CrRu₄Ga₂Al (space group P4/mmm, No. 123) / r2SCAN / density: 9.71 g/cm³ / energy above competing phases: -1 meV/atom / cohesive energy: 5.11 eV/atom / states at Fermi level: 1.01 per eV per atom
TiP₃N₆ (space group P2₁, No. 4) / r2SCAN+rVV10 / density: 3.59 g/cm³ / energy above competing phases: 120 meV/atom / cohesive energy: 5.12 eV/atom
ZnIn₂F₄ (space group P2₁/m, No. 11) / r2SCAN+rVV10 / density: 5.35 g/cm³
V₂MnIr₂CuAl₂ (space group P4̄m2, No. 115) / r2SCAN / density: 10.2 g/cm³
Mn₂Fe₃As₄ (space group P4₂/m, No. 84) / r2SCAN / density: 6.79 g/cm³ / cohesive energy: 3.74 eV/atom / states at Fermi level: 0.332 per eV per atom
Cu₃AsSe₃S (space group Cm, No. 8) / r2SCAN / density: 5.41 g/cm³ / energy above competing phases: 13 meV/atom / cohesive energy: 3.35 eV/atom / states at Fermi level: 0.20 per eV per atom
melt-quenched amorphous Si₂₈.₅Mg₁₆O₂₀.₅N₃₅ / r2SCAN+rVV10 (remark: a learned potential made the glass) / density: 2.90 g/cm³
Rb2Y2S3 (space group R-3m) / rev-vdW-DF2 / density: 3.54 g/cm³ / energy above competing phases: 38 meV/atom / states at Fermi level: 0.33 per eV per atom
PbBi₂O₄ (space group P1, No. 1) / optB86b-vdW / density: 9.00 g/cm³ / energy above competing phases: 35 meV/atom
PbZr₂TiO₈ (space group P2, No. 3) / r2SCAN / density: 6.43 g/cm³ / energy above competing phases: 44 meV/atom / cohesive energy: 6.37 eV/atom
CsFe(O₂)₂ (space group I4₁/a, No. 88) / r2SCAN+U / density: 4.27 g/cm³ / energy above competing phases: 243 meV/atom
Ag₂CoBr₄ (space group I4̄2m, No. 121) / HSE06 / density: 4.329 g/cm³ / mean distance to the nearest neighbour: 2.513 Å / lattice constant a: 6.358 Å / lattice constant c: 11.28 Å / mean distance from Ag to its 4 nearest neighbours: 2.724 Å
Ca2NI (space group P63/mmc) / r2SCAN / density: 4.03 g/cm³ / energy above competing phases: -69 meV/atom / cohesive energy: 3.93 eV/atom
Sc₅C (space group R3̄m, No. 166) / r2SCAN / density: 3.02 g/cm³ / energy above competing phases: 38 meV/atom / cohesive energy: 4.88 eV/atom / states at Fermi level: 0.72 per eV per atom
a-FeNbB (atomic ratio Fe:Nb:B = 60:6:34) / r2SCAN (remark: a learned potential made the glass) / density: 7.156 g/cm³ / formation energy: -0.065 eV/atom
amorphous Al91Y9 oxide / r2SCAN+rVV10 (remark: a learned potential made the glass) / density: 3.426 g/cm³ / Young's modulus: 154.677 GPa / mean coordination of the cations: 4.800 / mean bond length: 1.873 Å / formation energy: -3.289 eV/atom